TiC (P-6m2) (on the lattice of MoC) was studied in LDA (remark: doubtful), where its mean Fermi velocity ⟨vF⟩ equals 2.937 10⁵ m/s.
ZrIr2In (P4/mmm, tetragonal) was studied in vdW-DF3-opt1 (remark: doubtful), where its mean Fermi velocity ⟨vF⟩ equals 5.530 10⁵ m/s.
Within M06-SX, BaCaAuGa (R3m, rhombohedral) (remark: doubtful) is found to have a mean Fermi velocity ⟨vF⟩ of 4.940 10⁵ m/s.